First-principles data

According to DFT (r2SCAN), Ni2TaSi [Pnma] has a cell volume V (16 atoms) of 201.6 Å³. At the PET-OMAD-S (machine-learned potential) level, CaPd2As2 [I4/mmm] shows a cell volume V (10 atoms) of 186.1 Å³ and a volume per atom of 18.61 Å³. At the DFT (r2SCAN) level, CsK4BaMg8Ga8(NO)F48·2H2O [P1] shows a cell volume V of 1077 Å³, a number of atoms in the cell of 78 and a volume per atom of 13.81 Å³. According to PET-OMAD-S (machine-learned potential), Cu2InBS4 [I-4] has a cell volume V of 273.4 Å³ and a number of atoms in the cell of 16. At the hybrid DFT (HSE06) level, Pt7Ag [Fm-3m] shows a cell volume V (32 atoms) of 489.3 Å³. According to SCAN, cubic GaN has a cell volume V of 91.35 Å³, a number of atoms in the cell of 8 and a volume per atom of 11.42 Å³. At the DFT (LDA) level, Cu2AlGaO4 [P-3m1] shows a cell volume V (8 atoms) of 81.95 Å³. At the DFT-PBE level, TiNb2TaC4 [P2/m] shows a cell volume V (8 atoms) of 88.01 Å³. According to Stillinger-Weber (force field), Zn3Cd5S8 [Pm] has a cell volume V of 365.2 Å³ and a number of formula units Z of 1. According to DFT (r2SCAN), Y2UPu3N6 [C2/m] has a cell volume V of 360.0 Å³ and a number of formula units Z of 2. According to DFT-PBEsol, Ga6P2AsSb3 [P3m1] has a cell volume V of 295.8 Å³ and a number of formula units Z of 1. According to DFT (r2SCAN), Ta4Co7Ag [R-3m] has a cell volume V (hexagonal axes) of 484.3 Å³ and a number of formula units Z of 3.